Computed values

Zr2TeBr6 (C2/m) | r2SCAN with spin-orbit coupling | r2SCAN spin splitting at the valence band maximum: 0.000 meV | r2SCAN Rashba coefficient αR at the valence band maximum: 0.00 eV Å | CBM spin splitting (r2SCAN): 0.000 meV | αR (CBM, r2SCAN): 0.00 eV Å | valley splitting Δv of the valence band edge at the r²SCAN level: 0.000 meV
In2Ga2AsSb3 (P1), neutral Sb vacancy (site 3 of 3), 32-atom cell, from the pure elements | PBE+rVV10L (remark: doubtful: it includes the strain energy of another functional's geometry) | formation enthalpy: 2.0 eV